SrCo2Si in R-3m by r²SCAN → electronic DOS at the Fermi energy 0.26 per eV per atom
YGa5Al in P4/mmm by r²SCAN → electronic DOS at the Fermi energy 0.35 per eV per atom
MnFe in C2/m by r²SCAN → electronic DOS at the Fermi energy 0.60 per eV per atom
Au8Zn3Ga2 in Cmmm by r²SCAN → electronic DOS at the Fermi energy 0.28 per eV per atom
NbRh5Pt6 in Immm by r²SCAN → electronic DOS at the Fermi energy 1.23 per eV per atom
CaCuIn3 in I4mm by r²SCAN → electronic DOS at the Fermi energy 0.39 per eV per atom
Ca3GaSb3 in Pnma by r2SCAN+rVV10 → electronic DOS at the Fermi energy 0.008 per eV per atom
Hf2Pd3Pt3 in Pmmm by r²SCAN → electronic DOS at the Fermi energy 0.092 per eV per atom